DFT (r2SCAN) predicts that triclinic V3CuNa3O8 in P-1 (remark: another spin order may be lower) has a magnetic moment of 5.00 μB/formula unit.